Calculated properties

| crystal | space group | system | theory | remark | result |
|---|---|---|---|---|---|
| W2C | Pbcn | (001) surface, ending in half a plane of C over W | r2SCAN | - | surface energy 3.34 J/m² |
| La3In3Al | C2/m | - | r2SCAN | - | nearest neighbours (In–Al) 2.80 Å; nearest neighbours (In–In) 2.92 Å; nearest neighbours (La–In) 3.35 Å |
| CrGe2F6 | C2/c | - | r2SCAN+U+rVV10 shifted to the HSE06 gap | - | refractive index at 589 nm (along b) 1.60; refractive index at 589 nm (at 10° from c) 1.61; refractive index at 589 nm (at 39° from a) 1.63 |
| InCuTiCl6 | P312 | - | PBEsol | without LO-TO splitting | highest zone-center phonon 294 cm⁻¹ |
| Li2MnTeO6 | C2 | - | PBEsol | doubtful | electron effective mass 1.03 electron masses |
| Cu3Al (001)/Au (111) stack, fit 2 | - | - | r2SCAN+rVV10 | - | work of separation 2.81 J/m²; shortest distance across 2.54 Å; contact potential -0.638 eV |
| SrMg9Pd3 | C2/m | - | r2SCAN | - | states at the Fermi level per eV per atom of its element (Sr 4d) 1.12; states at the Fermi level per eV per atom of its element (Pd 4d) 0.12 |
| MgO | Ibam | - | r2SCAN | - | hole mass (along c) 0.58 m_e; hole mass (along b) 2.0 m_e; hole mass (along a) 2.5 m_e |
| Th2IrAu | R-3m | - | r2SCAN | - | bulk modulus 97 GPa |
| Rb4IBr3 | Cmmm | - | r2SCAN+rVV10 | - | distance to the next valence band 0.06 eV |
| Na2CrNpSe4 | P2/m | - | r2SCAN | - | states at Fermi level with spin-orbit coupling 0.25 per eV per atom |
| CrCo2InC | P4/mmm | - | r2SCAN+SOC | - | orbital moments (spins along c, Co) 0.027 μB; orbital moments (spins along c, C) -0.003 μB; orbital moments (spins along a, Co) 0.051 μB; orbital moments (spins along a, C) 0.001 μB |